## La3Fe2O3P2 (I4/mmm, #139), sheared by +4.5% between the [100] and [001] axes
PBEsol+DMFT results
Sommerfeld coefficient γ: 14.23 mJ/(mol K²)

## CoSi2Al6 (P-62m, #189)
PBEsol+DMFT results
Sommerfeld coefficient γ: 4.302 mJ/(mol K²)

## CoPdNi2 (P-6m2)
PBEsol+DMFT results
Sommerfeld coefficient γ: 81.48 mJ/(mol K²)

## La2NiSe4 (Fmmm, #69)
PBEsol+DMFT results
Sommerfeld coefficient γ: 19.110 mJ/(mol K²)

## HfFe2B2 (I4/mmm), +1.5% biaxial strain in the (001) plane, other dimensions held
PBEsol+DMFT results
Sommerfeld coefficient γ: 29.615 mJ/(mol K²)

## NbRh2Zn (I4/mmm), (100) surface, 4.0 Å film
PBEsol+DMFT results
Sommerfeld coefficient γ: 12.540 mJ/(mol K²)

## MnAl2Ge (Cmcm), (001) surface, 15.7 Å film
PBEsol+DMFT results
Sommerfeld coefficient γ: 10.188 mJ/(mol K²)

## Nb2Mn3Si (P6_3/mmc, #194)
PBEsol+DMFT results
Sommerfeld coefficient γ: 65.28 mJ/(mol K²)

## Sc4TiAs5, thin film exposing the (100) face, around 8 Å thick, {310} surface in the parent cubic setting, substitutional Hf on the outermost Sc sites
PBEsol+DMFT results
Sommerfeld coefficient γ: 15.07 mJ/(mol K²)

## TiAu2Al (P4/mmm, #123), (110) surface, 6.5 Å thin film
PBEsol+DMFT results
Sommerfeld coefficient γ: 15.836 mJ/(mol K²)

## B2 cobalt monosilicide (CoSi), (001) in-plane biaxial strain of -1.5%
PBEsol+DMFT results
Sommerfeld coefficient γ: 7.080 mJ/(mol K²)
observed: unstrained CoSi (B20, P213): Sommerfeld coefficient 1.1 mJ/(mol K²)

## CoPdNi5 (Imm2)
PBEsol+DMFT results
Sommerfeld coefficient γ: 181.09 mJ/(mol K²)